Simulation summary

formula, symmetry, method, remark, result
Zr3CBi, Cmcm, r2SCAN+rVV10, -, volume of the conventional unit cell (Z = 4) 386.4 Å³
PdCuAgAu5, C2/c, EAM (force field), -, volume of the conventional unit cell (Z = 4) 513.0 Å³
Ga4Al4N2As5P, Cm, PBE, -, volume of the conventional unit cell (Z = 2) 621.2 Å³
Rb4Zr3Se14, C2/c, r2SCAN+rVV10, -, volume of the conventional unit cell (84 atoms) 2601 Å³
CuMg2InSe4, Cm, r2SCAN+rVV10, -, volume of the conventional unit cell 401.6 Å³; number of formula units Z 2
AuTl, Pnma, HISS, doubtful: it relaxed to a cell whose proportions differ from the given one's by over 8%, volume of the conventional unit cell 191.4 Å³; number of formula units Z 4
KAg2VS4, Pma2, r2SCAN+rVV10, -, volume of the conventional unit cell (Z = 2) 427.2 Å³
La2Cu2O5, Pbam, r2SCAN, -, volume of the conventional unit cell (18 atoms) 223.2 Å³